First-principles data

crystal & space group & functional & states at the Fermi level [per eV per atom] \\
\hline
intermetallic Ba$_{2}$Rh$_{3}$AgBi$_{4}$ & P$\bar{4}$m2, No. 115 & r2SCAN+rVV10 & 0.63 \\
magnesium palladium silicide (MgPd$_{2}$Si$_{2}$) & Fmmm, No. 69 & r2SCAN & 0.34 \\
Ba$_{2}$GeSe$_{5}$Sn & Cmc2$_{1}$, No. 36 & r2SCAN+rVV10 & 0.25 \\
Zr5Au3 & P63/mcm & r2SCAN & 0.85 \\
B$_{4}$FeIr$_{2}$Rh$_{2}$Y$_{2}$ & Fmmm, No. 69 & r2SCAN & 0.17 \\
intermetallic La$_{3}$Co$_{4}$Ga$_{4}$ & I$\bar{4}$3m, No. 217 & r2SCAN & 0.61 \\
intermetallic La$_{6}$Co$_{3}$Ga & P2$_{1}$/m, No. 11 & r2SCAN & 0.79 \\
MgNb3Ru4 & I4/mmm & r2SCAN & 0.41 \\
intermetallic Ag$_{3}$Sn & Pmm2, No. 25 & r2SCAN & 0.30 \\
intermetallic Ta$_{2}$Ni$_{3}$Ga & P6$_{3}$/mmc, No. 194 & r2SCAN & 0.97 \\
intermetallic TaVMoFe & F$\bar{4}$3m, No. 216 & r2SCAN & 0.57 \\
lanthanum hafnium cobalt boride (LaHfCo$_{6}$B$_{4}$) & Pmmm, No. 47 & r2SCAN & 0.21 \\
Ag$_{3}$GeO$_{4}$ & P$\bar{4}$3n, No. 218 & r2SCAN & 0.34 \\
Pt2Sn & I4/mmm & r2SCAN & 0.33 \\
CrNi15Sb4 & P4/mmm & r2SCAN & 0.75 \\
Sc2MgC & R-3m & r2SCAN & 0.36 \\
niobium nickel sulfide (NbNiS$_{2}$) & P2$_{1}$/c, No. 14 & r2SCAN+rVV10 & 0.16 \\
intermetallic Mg$_{5}$Ag$_{6}$Al & Immm, No. 71 & r2SCAN & 0.26 \\
intermetallic Sc$_{2}$CoRh & P4/mmm, No. 123 & r2SCAN & 0.27 \\
intermetallic SrCaZn$_{3}$ & Cmcm, No. 63 & r2SCAN & 0.73 \\
calcium platinum boride (Ca$_{2}$PtB$_{10}$) & Pbam, No. 55 & r2SCAN & 0.043 \\
La6Sb5As & C2/m & r2SCAN+rVV10 & 0.067 \\
intermetallic TiV$_{2}$Mn$_{3}$ & P4/mmm, No. 123 & r2SCAN & 0.52 \\
Ge$_{3}$Pt$_{4}$SbSr$_{2}$ & P$\bar{4}$m2, No. 115 & r2SCAN & 0.44 \\